Simulation summary

Within r2SCAN+rVV10, Mg₂Ga₂Se₄S in P-3m1 (600 K) is found to have a lattice thermal conductivity of 2.2 W/(m K), an isotopically pure lattice thermal conductivity of 2.2 W/(m K), a lattice thermal conductivity in 100 nm grains of 1.8 W/(m K), a lattice thermal diffusivity of 1.2 mm²/s, an isochoric heat capacity of 1.81 MJ/(m³ K) and a heat capacity weighted anharmonic linewidth percent of frequency of 6.0.
Within r2SCAN meta-GGA, Ca₂Ni₄GaSn₃ in P-4m2 is found to have a plasma frequency of 4.62 eV, a rms Fermi velocity of 5.07 ×10⁵ m/s, a resistivity times mean free path of 12.0 ×10⁻¹⁶ Ω m², a lowest plasma frequency of 3.68 eV, a highest plasma frequency of 5.02 eV and a resistivity times mean free path along best axis of 9.91 ×10⁻¹⁶ Ω m².
Within r2SCAN+rVV10 with HSE06 band edges, fluorine incorporated on the tellurium sublattice in CsAgHfTe₃ in P2₁/m (crystallographic site 2e, x/a = 0.75, y/b = 0.25, z/c = 0.43) (remark: further charges may be stable) is found to have a transition level above valence band (+1/-1) of 0.69 eV and a transition level below conduction band (+1/-1) of 0.09 eV.
Within r2SCAN meta-GGA, NbAs in P-6m2 is found to have a wavelength (dip in reflectance) of 460 nm and a reflectance (dip in reflectance) of 44 %.
Within r2SCAN meta-GGA, Ca3PtSn5 in P-62m is found to have a reflectance (450 nm) of 58 %, a reflectance (550 nm) of 57 %, a reflectance (633 nm) of 58 % and a reflectance (650 nm) of 58 %.
ullmannite-type BiIrTe was studied in HSE06 + SOC, where its undoped Seebeck coefficient with scattering by density of states (600 K) equals 521 μV/K and its undoped Seebeck coefficient with scattering by density of states (900 K) equals 329 μV/K.
CdPo in F-43m was studied in HSE06+D3, where its computed least direct gap equals 0.27 eV, its computed band gap with spin-orbit coupling equals 0.00 eV, its density equals 7.34 g/cm³ and its energy above competing phases equals -139 meV/atom. When it is measured, the density is 7.2 g/cm³ (sphalerite).
Within r2SCAN meta-GGA, LaPt₂Al₂ in P4/nmm is found to have a plasma frequency of 4.54 eV, a rms Fermi velocity of 4.55 ×10⁵ m/s, a resistivity times mean free path of 11.8 ×10⁻¹⁶ Ω m², a lowest plasma frequency of 2.63 eV, a highest plasma frequency of 5.23 eV and a resistivity times mean free path along best axis of 8.91 ×10⁻¹⁶ Ω m².
Ca₂GaRhO₅ in Cmc2₁ was studied in r2SCAN meta-GGA, where its electron Frohlich coupling equals 2.29, its electron polaron binding equals 136 meV, its electron polaron mass equals 1.7 m_e and its mean longitudinal polar phonon equals 59 meV.
Te on Cd's site in MgCd3Te4 in Amm2 (site 2a at 0 0 0.5) was studied in r2SCAN+rVV10 with HSE06 band edges, where its zero phonon line (electron capture at charge +1) equals 1.36 eV, its relaxation energy (electron capture at charge +1) equals 0.48 eV, its mean phonon energy (electron capture at charge +1) equals 15 meV, its lower bound on the Huang Rhys factor (electron capture at charge +1) equals 32.5, its classical barrier to nonradiative capture (electron capture at charge +1) equals 0.41 eV and its emission peak if radiative (electron capture at charge +1) equals 0.88 eV.
Within r2SCAN+rVV10, amorphous Si52Ge34Al14 oxide (remark: a learned potential made the glass; this method failed its lab check; its conductivities tend to be low) is found to have a Allen-Feldman thermal conductivity (600 K) of 0.859 W/(m K).
Within r2SCAN meta-GGA, Ti₂V₄C₃P₃ in C2/c is found to have a nearest neighbours (V–C) of 2.08 Å, a nearest neighbours (Ti–C) of 2.13 Å and a nearest neighbours (V–P) of 2.43 Å.
Within HSE06 with spin-orbit coupling where it matters, Tl₂TeCl₆ in Fm-3m is found to have an electron effective mass of 0.61 m_e.
MgCo₂Mn₂O₈ in Imm2 was studied in r2SCAN+U shifted to the HSE06 gap, where its refractive index at 589 nm (along a) equals 2.39, its refractive index at 589 nm (along b) equals 2.45 and its refractive index at 589 nm (along c) equals 2.45.
Within r2SCAN meta-GGA, SrPrIO6 in P-31c is found to have an electron effective mass of 0.72 m_e.
ZrTiPd2Sn2 in Pm was studied in r2SCAN meta-GGA, where its elastic constant (C46) equals -0.2 GPa.
Lithium incorporated on the zinc sublattice in Mg₂ZnO₃ in P-3m1 was studied in r2SCAN with HSE06 band edges (remark: further charges may be stable), where its unpaired electrons (charge 0) equals 1 and its unpaired electrons (charge -1) equals 0.00.
Within r2SCAN meta-GGA, SrNi₂In₉ in P6/mmm is found to have a shear modulus of 15.1 GPa, a Young's modulus of 41.8 GPa, a Poisson ratio of 0.38, a density of 7.24 g/cm³, a hydrostatic bulk modulus of 57.2 GPa and a universal anisotropy index of 1.1.
Within r2SCAN+rVV10, RbPtUTe₃ in Cmcm is found to have a magnetic moment of 0.00 μB/atom.
M'-type YTaO₄ (biaxially strained by +1% in the (100) plane) was studied in HSE06+BSE, where its binding energy of the lowest direct exciton equals 1.128 eV and its refractive index at 589 nm with excitons equals 2.182.
Within r2SCAN with HSE06 band edges, a nitrogen antisite on the molybdenum site in rocksaline MgMoN₂ (Δμ at the growth limit of lowest defect ΔHf) is found to have a formation energy with Fermi level in mid gap of 8.24 eV.
Within r2SCAN meta-GGA, Mg₃PtGa₃ in C2/m is found to have a wavelength (dip in reflectance) of 530 nm and a reflectance (dip in reflectance) of 62 %.
Within r2SCAN+rVV10 with HSE06 band edges, a film of hexagonal Re(10-11) on rhombohedral MgTiO₃(01-12) (remark: this method failed a lab check: a barrier's change between two metals on one substrate) is found to have an electron barrier of 1.48 eV and a hole barrier of 3.78 eV.
Holes in KH in Fm-3m was studied in r2SCAN + SOC, where its Seebeck coefficient at 900 K (doping 1e+18 per cm³) equals 890 μV/K, its Seebeck coefficient at 900 K (doping 1e+19 per cm³) equals 692 μV/K, its Seebeck coefficient at 900 K (doping 1e+20 per cm³) equals 493 μV/K and its Seebeck coefficient at 900 K (doping 1e+21 per cm³) equals 296 μV/K.
Within r2SCAN meta-GGA, Sr₂Ag₃AuGa₄ in P-4m2 is found to have a states at the Fermi level per eV per atom of its element (Sr 4d) of 0.51, a states at the Fermi level per eV per atom of its element (Ag 4d) of 0.071, a states at the Fermi level per eV per atom of its element (Au 5d) of 0.11, a states at the Fermi level per eV per atom of its element (Ga 4s) of 0.050 and a states at the Fermi level per eV per atom of its element (Ga 4p) of 0.60.
Within r2SCAN meta-GGA, Ba2CuGa2 in C2/m is found to have a unscreened plasma energy of free electrons of 2.51 eV, a least unscreened plasma energy over polarisations of 2.32 eV, a lowest plasmon of 10.05 eV, a sunlight absorbed by an opaque piece of 46 %, a daylight through a 10 nm film of 31 % and a width of hyperbolic range of 0.00 eV.
Within r2SCAN+rVV10 with HSE06 band edges, F-43m SiC(110) on Pnma BaCu2Se2(001) is found to have a valence offset (film less substrate) of -0.77 eV and a conduction offset (film less substrate) of -0.24 eV.
Fr₂LuAgBr₆ in Fm-3m (-1.5% uniaxial strain parallel to [110]) was studied in GGA-PBEsol, where its static dielectric constant equals 10.4.
A pair made of interstitial nitrogen and oxygen incorporated on the carbon sublattice in 4H-SiC was studied in HSE06 hybrid DFT (remark: O_C–N_i(0) can rearrange into a lower defect; O_C–N_i can rearrange into a lower defect; N_i can rearrange into a lower defect), where its binding energy (positive if they attract) (Fermi level at the conduction band's bottom) equals 2.11 eV and its binding energy (positive if they attract) (between neutral defects) equals 3.20 eV.
Within HSE06 hybrid DFT, chalcopyrite CuAlS₂ in I-42d is found to have a lowest optical phonon at the zone centre (negative if imaginary) of 79.23 cm⁻¹.
Within r2SCAN+rVV10, monoclinic SrGeO₃(10-1)/SiO₂(001) (I-42d), lattice match 2 is found to have a shortest distance across of 1.62 Å and an interface dipole of -2.28 eV.
TaCo₄Al₃ (100) in I4/mmm (10.2 Å thick film) was studied in r2SCAN meta-GGA, where its magnetic moment equals 0.34 μB/atom.